{"compound": "SrCoGa₄", "space_group": "Pmma", "system": "(100) slab, half a plane of Ga termination above Ga and SrCoGa", "method": "r²SCAN", "mean of the two principal surface stresses (tension positive) [N/m]": -0.5}
{"compound": "Pd5InP", "space_group": "P4/mmm", "system": "(100) surface, ending in half a plane of Pd2In over Pd3P", "method": "r²SCAN", "mean of the two principal surface stresses (tension positive) [N/m]": 1.5}
{"compound": "maslovite (BiPtTe)", "system": "(100) slab, BiTe termination above 2 Pt", "method": "r2SCAN+rVV10", "mean of the two principal surface stresses (tension positive) [N/m]": 1.8}
{"compound": "ScTi₂N₃", "space_group": "Immm", "system": "(010) slab, ScTi₂N₃ termination above ScTi₂N₃", "method": "r²SCAN", "mean of the two principal surface stresses (tension positive) [N/m]": 3.8}
{"compound": "LiBa₃Ru₂O₉", "space_group": "Cmcm", "system": "(010) slab, Ba termination above half a plane of Li₂O₂ and 4 O", "method": "r²SCAN", "mean of the two principal surface stresses (tension positive) [N/m]": 0.5}